Task: estimate the r2SCAN result for Li4Ti4Ni5Ge5 (I-4).
Answer: volume of the unit cell 478.1 Å³ and number of atoms in the cell 36

Task: estimate the PBEsol result for SrIn3 (R-3m, no. 166).
Answer: cell volume (hexagonal axes) 352.1 Å³, number of atoms in the cell 12 and volume per atom 29.34 Å³

Q: What does r2SCAN give for Ta2TiNb3Pt2 (C2)?
A: The volume of the conventional unit cell is 272.4 Å³, the number of formula units Z is 2 and the volume per atom is 17.02 Å³.

Q: What does r2SCAN give for LuMnSn2 (P2_1/m, no. 11)?
A: The unit-cell volume is 186.2 Å³ and the number of atoms in the cell is 8.

Task: estimate the r2SCAN result for Zr3Sb (I-4, no. 82).
Answer: unit cell volume (32 atoms) 743.0 Å³ and volume per atom 23.22 Å³

Task: estimate the r2SCAN result for AgCuBr6 (P312, no. 149).
Answer: cell volume 204.6 Å³ and number of atoms in the cell 8

Task: estimate the r²SCAN+D4 result for Cl2·2H2O (Cm, no. 8).
Answer: cell volume V 239.8 Å³, number of atoms in the cell 16 and volume per atom 14.99 Å³

Q: What does PET-OMat-S (machine-learned potential) give for RuFe3Si4 (R3, no. 146)?
A: The unit cell volume (hexagonal axes, Z = 3) is 278.8 Å³ and the volume per atom is 11.62 Å³.

Task: estimate the r2SCAN result for ordered Cd0.2Zn0.8Te (Imm2, no. 44).
Answer: cell volume (20 atoms) 596.1 Å³ and volume per atom 29.80 Å³

Task: estimate the HSE06+D3 result for AgBSe2 (I-42d, no. 122).
Answer: unit cell volume (16 atoms) 292.2 Å³ and volume per atom 18.26 Å³

Task: estimate the GAM result for Ga2Sb4N3P3 (P3m1, no. 156).
Answer: cell volume V 269.4 Å³ and number of atoms in the cell 12

Q: What does PBEsol give for BaAgBi (P6_3/mmc, no. 194)?
A: The conventional cell volume (6 atoms) is 191.3 Å³.

Task: estimate the PBEsol result for Pt2RhCoAl4 (Cmmm, no. 65).
Answer: unit cell volume (16 atoms) 212.9 Å³

Task: estimate the N12 result for Mg2Zn3Al (R-3m, no. 166).
Answer: unit cell volume (hexagonal axes, Z = 3) 301.1 Å³

Task: estimate the r2SCAN result for Bi2Ti4O11 (C2/m).
Answer: unit cell volume 414.8 Å³ and number of formula units Z 2

Task: estimate the PBEsol result for niobium (Nb) (Fddd, no. 70).
Answer: unit cell volume 142.7 Å³ and number of atoms in the cell 8

Task: estimate the r2SCAN result for Y16Zr15GeO56 (R-3m).
Answer: volume of the conventional unit cell (hexagonal axes) 3435 Å³ and number of atoms in the cell 264

Task: estimate the r2SCAN result for Co2CrO6 (P-31m, no. 162).
Answer: cell volume V (Z = 1) 92.52 Å³

Q: What does r2SCAN give for Ti4NbFe (C2/m, no. 12)?
A: The unit cell volume (12 atoms) is 190.2 Å³.

Task: estimate the r²SCAN50 result for CsYCdSe3 (Cmcm).
Answer: cell volume 761.9 Å³ and number of formula units Z 4

Q: What does r2SCAN give for Cu3IrO5 (P-1, no. 2)?
A: The cell volume V is 384.5 Å³ and the number of formula units Z is 4.

Task: estimate the r2SCAN result for Mg3ZnO4 (Pm-3m).
Answer: unit cell volume 75.30 Å³ and number of formula units Z 1

Q: What does r2SCAN give for Sc6Zn2ON (Fm-3m, no. 225)?
A: The unit cell volume (Z = 4) is 666.0 Å³.

Q: What does revPBE+D3(BJ) give for arsenic triselenide (As2Se3) (C2/m, no. 12)?
A: The volume of the conventional unit cell (Z = 4) is 440.8 Å³.